First-principles data

r2SCAN+rVV10 with HSE06 band edges gives a C substitutional on Se (CSe) in 2H-WSe<sub>2</sub> (P6<sub>3</sub>/mmc, hexagonal) (remark: further charges may be stable) a (0/-1) charge transition level above the VBM of 0.80 eV and a (0/-1) charge transition level below the CBM of 0.70 eV.

HSE gives a pair made of a S substitutional on N and the N self-interstitial (S<sub>N</sub>–N<sub>i</sub>) in GaN a (+1/0) charge transition level above the VBM of 1.10 eV and a (+1/0) charge transition level below the CBM of 2.10 eV.

r2SCAN with HSE06 band edges predicts that interstitial H (H<sub>i</sub>) in MgTa<sub>2</sub>Ir<sub>3</sub>Sb<sub>3</sub> (Cc, monoclinic) has a (+1/-1) charge transition level above the VBM of 1.09 eV and a (+1/-1) charge transition level below the CBM of 0.43 eV.

r2SCAN with HSE06 band edges predicts that Tb at the Ge position in alpha-quartz GeO$_{2}$ (remark: further charges may be stable; 4f levels left out) has a (+3/+2) charge transition level above the VBM of 1.02 eV, a (+3/+2) charge transition level below the CBM of 4.45 eV, a (0/-1) charge transition level above the VBM of 2.41 eV and a (0/-1) charge transition level below the CBM of 3.06 eV.

HSE gives an As substitutional on Te (AsTe) in ScSiTe<sub>3</sub> (P-31m, trigonal) a (0/-1) charge transition level above the VBM of 0.27 eV and a (0/-1) charge transition level below the CBM of 0.97 eV.

DD-RSH-CAM predicts that N on Se's site in Cu6TaNbSe8 (F-43m) (site 16e at 0.12 0.12 0.12) has a (+1/0) charge transition level above the VBM of 0.57 eV, a (+1/0) charge transition level below the CBM of 2.16 eV, a (0/-1) charge transition level above the VBM of 1.20 eV and a (0/-1) charge transition level below the CBM of 1.54 eV.

r2SCAN with HSE06 band edges gives the S self-interstitial (S<sub>i</sub>) in distorted perovskite CaHfS<sub>3</sub> (remark: further charges may be stable) a (+4/+2) charge transition level above the VBM of 0.05 eV, a (+4/+2) charge transition level below the CBM of 2.29 eV, a (+2/0) charge transition level above the VBM of 0.39 eV, a (+2/0) charge transition level below the CBM of 1.95 eV, a (0/-2) charge transition level above the VBM of 2.05 eV and a (0/-2) charge transition level below the CBM of 0.29 eV.

r2SCAN with HSE06 band edges gives an O substitutional on N (ON) in Ca<sub>3</sub>BN<sub>3</sub> (P4/mmm, tetragonal) (site 1c at 0.5 0.5 0) a (+1/0) charge transition level above the VBM of 1.30 eV and a (+1/0) charge transition level below the CBM of 0.02 eV.

DD-RSH-CAM predicts that Li on Zn's site in Zn2GeSiN4 (I-4) (site 2c at 0 0.5 0.25) (remark: further charges may be stable) has a (0/-1) charge transition level above the VBM of 1.19 eV and a (0/-1) charge transition level below the CBM of 3.40 eV.

HSE predicts that a N substitutional on O (NO) in Sr<sub>6</sub>SnO<sub>8</sub> (Fm-3m, cubic) (site 24e at 0.21 0 0) (remark: further charges may be stable) has a (+3/+2) charge transition level above the VBM of 1.27 eV, a (+3/+2) charge transition level below the CBM of 2.70 eV, a (+2/0) charge transition level above the VBM of 1.40 eV, a (+2/0) charge transition level below the CBM of 2.56 eV, a (0/-1) charge transition level above the VBM of 2.58 eV and a (0/-1) charge transition level below the CBM of 1.38 eV.

r²SCAN predicts that a pair made of an Al substitutional on La and a N substitutional on O (AlLa–NO) in hexagonal La<sub>2</sub>O<sub>3</sub> has a (+4/+2) charge transition level above the VBM of 1.08 eV and a (+2/-1) charge transition level above the VBM of 1.53 eV.

r2SCAN+rVV10 with HSE06 band edges predicts that interstitial H (H<sub>i</sub>) in CsDyS<sub>4</sub> (P4/nbm, tetragonal) (remark: 4f levels left out) has a (+1/-1) charge transition level above the VBM of 0.34 eV and a (+1/-1) charge transition level below the CBM of 1.65 eV.

HSE gives O vacancy in Ge(SO3)2 (P21/c) (site 4e at 0.28 0.17 0.97) a (-1/-2) charge transition level above the VBM of 4.21 eV and a (-1/-2) charge transition level below the CBM of 0.85 eV.

r²SCAN gives a pair made of a C substitutional on Al and a Mg substitutional on Al (CAl–MgAl) in α-Al<sub>2</sub>O<sub>3</sub> a (+3/+2) charge transition level above the VBM of -0.49 eV, a (+2/+1) charge transition level above the VBM of -0.04 eV, a (+1/0) charge transition level above the VBM of 0.33 eV, a (0/-1) charge transition level above the VBM of 4.25 eV and a (-1/-2) charge transition level above the VBM of 4.71 eV.

HSE gives a missing Mg atom (VMg) in Sr<sub>2</sub>MgBiSb (Cmc2<sub>1</sub>, orthorhombic) a (-1/-2) charge transition level above the VBM of 0.10 eV and a (-1/-2) charge transition level below the CBM of 1.08 eV.

r2SCAN with HSE06 band edges gives Sb on Cd's site in K3Cd2SbO6 (C2/m) (remark: further charges may be stable) a (+3/+1) charge transition level above the VBM of 2.01 eV and a (+3/+1) charge transition level below the CBM of 1.32 eV.

In experiments on AlN (P63mc), the defect level below the conduction band is 250 meV, or 0.25 eV (for Si, donor) and the defect level below the conduction band is 250 meV (for Si, donor, activation energy). HSE predicts that a Si substitutional on N (SiN) in AlN (remark: further charges may be stable) has a (+3/+2) charge transition level above the VBM of 1.23 eV, a (+3/+2) charge transition level below the CBM of 4.37 eV, a (+2/+1) charge transition level above the VBM of 1.65 eV, a (+2/+1) charge transition level below the CBM of 3.95 eV, a (+1/0) charge transition level above the VBM of 2.29 eV and a (+1/0) charge transition level below the CBM of 3.31 eV.

HSE predicts that a missing Te atom (VTe) in Ga<sub>2</sub>TeS<sub>2</sub> (I4<sub>1</sub>md, tetragonal) (remark: further charges may be stable) has a (+2/0) charge transition level above the VBM of 0.38 eV, a (+2/0) charge transition level below the CBM of 2.64 eV, a (0/-1) charge transition level above the VBM of 1.87 eV, a (0/-1) charge transition level below the CBM of 1.15 eV, a (-1/-2) charge transition level above the VBM of 2.12 eV and a (-1/-2) charge transition level below the CBM of 0.90 eV.

r2SCAN with HSE06 band edges predicts that antisite Se on the P sublattice (SeP) in ZnAlPSe (R3m, rhombohedral) has a (+1/0) charge transition level above the VBM of 2.86 eV, a (+1/0) charge transition level below the CBM of 0.06 eV, a (0/-1) charge transition level above the VBM of 2.89 eV and a (0/-1) charge transition level below the CBM of 0.02 eV.

HSE gives As on Se's site in HgInAsSe (R3m) a (+1/0) charge transition level above the VBM of 0.00 eV, a (+1/0) charge transition level below the CBM of 0.20 eV, a (0/-1) charge transition level above the VBM of 0.02 eV and a (0/-1) charge transition level below the CBM of 0.18 eV.

r2SCAN with HSE06 band edges gives antisite As on the S sublattice (AsS) in ZnAlAsS (R3m, rhombohedral) (remark: further charges may be stable) a (0/-1) charge transition level above the VBM of 0.31 eV and a (0/-1) charge transition level below the CBM of 1.96 eV.

HSE gives a missing Sb atom (VSb) in Ti<sub>2</sub>Rh<sub>2</sub>SbAs (Pm, monoclinic) (site 1b at 0.37 0.5 0.62) (remark: further charges may be stable) a (+1/0) charge transition level above the VBM of 0.58 eV, a (+1/0) charge transition level below the CBM of 0.91 eV, a (0/-2) charge transition level above the VBM of 0.82 eV, a (0/-2) charge transition level below the CBM of 0.68 eV, a (-2/-3) charge transition level above the VBM of 1.30 eV and a (-2/-3) charge transition level below the CBM of 0.19 eV.

HSE gives a Mg substitutional on Cu (MgCu) in SrLuCuS<sub>3</sub> (Cmcm, orthorhombic) a (+1/0) charge transition level above the VBM of 2.23 eV and a (+1/0) charge transition level below the CBM of 0.04 eV.

r2SCAN with HSE06 band edges gives a missing Sn atom (VSn) in alpha-PbO2-type SnO<sub>2</sub> a (-3/-4) charge transition level above the VBM of 2.84 eV.